Computed values

1. MgCr2O4 (Cmcm), F substituting for O (next to 3 Cr and 2 Mg), 1 in 24: DFT (PBEsol) (remark: not the ground state) total spin moment per cell 35 μ_B, largest local spin magnetic moment μ_spin 2.462 μ_B
2. AgBSe2, Ge substituting for B in a sheet, 1 in 8: DFT (LDA) (remark: doubtful) total spin moment per cell 0.000 μ_B, largest local spin magnetic moment μ_spin 0.000 μ_B